Simulation summary

r²SCAN predicts that orthorhombic Ca5TaN5 [No. 57] has an electron mass (along b) of 0.39 m_e, an electron mass (along c) of 0.41 m_e and an electron mass (along a) of 0.54 m_e.
r²SCAN+rVV10 gives trigonal CsSrSmBr6 [No. 163] an electron mass (in the ab plane) of 8.6 m_e and an electron mass (along c) of 12 m_e.
r²SCAN+rVV10 gives trigonal Cs2YScSe4 [No. 164] an electron mass (in the ab plane) of 0.60 m_e and an electron mass (along c) of 0.94 m_e.
r²SCAN+rVV10 gives trigonal PbY2I2 [No. 164] an electron mass (in the ab plane) of 0.26 m_e and an electron mass (along c) of 0.95 m_e.
r²SCAN+rVV10 predicts that monoclinic C11H8Cl2N2OZn [No. 15] has an electron mass (at 21° from the normal to the ab plane) of 3.7 m_e, an electron mass (at 17° from [10−1]) of 8.9 m_e and an electron mass (along b) of 9.1 m_e.
r²SCAN+U+rVV10 gives monoclinic TlHgCoCl5 [No. 15] an electron mass (at 2° from c) of 0.99 m_e, an electron mass (along b) of 3.2 m_e and an electron mass (at 2° from the normal to the bc plane) of 7.6 m_e.
r²SCAN+U gives triclinic Ca2CrWO6 [No. 2] an electron mass (at 5° from [110]) of 0.52 m_e, an electron mass (at 5° from [1−10]) of 0.78 m_e and an electron mass (normal to the ab plane) of 38 m_e.
r²SCAN+rVV10 predicts that monoclinic RbScGeS4 [No. 11] has an electron mass (along b) of 0.55 m_e, an electron mass (at 3° from a) of 1.3 m_e and an electron mass (at 3° from the normal to the ab plane) of 22 m_e.